Computed values

crystal, symmetry, theory, result
Zn3NiS5, Cm, r2SCAN+rVV10, unit cell volume 2645 Å³; number of formula units Z 16; volume per atom 18.37 Å³
C₁₂H₁₄N₂O₄Zn, P1̄, r2SCAN+rVV10, conventional cell volume 617.8 Å³; number of atoms in the cell 66; volume per atom 9.360 Å³
rock-salt SrSe, Fm3̄m, AM05, conventional cell volume (8 atoms) 241.2 Å³
WPt2SSe5, P3m1, DFT-LDA, volume of the unit cell 176.4 Å³; number of formula units Z 1
In₂BiSe₄, P4/nnc, DFT (PBEsol), conventional cell volume (Z = 4) 828.3 Å³; volume per atom 29.58 Å³
Ta2Au3, I4/mmm, PET-MAD-S 1.6 (machine-learned potential), unit cell volume 173.5 Å³; number of atoms in the cell 10; volume per atom 17.35 Å³
CaCuSi, P6₃/mmc, DFT (PBE), volume of the conventional unit cell 121.9 Å³; number of atoms in the cell 6; volume per atom 20.32 Å³
Ce2Si2IBr, P3m1, r2SCAN+rVV10, unit cell volume 167.6 Å³; number of formula units Z 1
V₂Pd₅, C2/c, PET-OMat-S (machine-learned potential), unit-cell volume 413.1 Å³; number of formula units Z 4
(H₃O)UVO₆, P2₁/c, r2SCAN+rVV10, volume of the conventional unit cell (48 atoms) 545.3 Å³; volume per atom 11.36 Å³
MgHgTe2, P-4m2, r2SCAN meta-GGA, unit cell volume 138.4 Å³; number of formula units Z 1
TaFePtPd, I4̄m2, MS1, unit cell volume 115.9 Å³; number of formula units Z 2